compound	space group	method	result
RePm6O12	R-3	r2SCAN meta-GGA	local magnetic moment on Re excluding 4f moments 0.46 Bohr magnetons
FePm3O6	Cmc2_1	r2SCAN+U	local magnetic moment on Fe excluding 4f moments 3.74 Bohr magnetons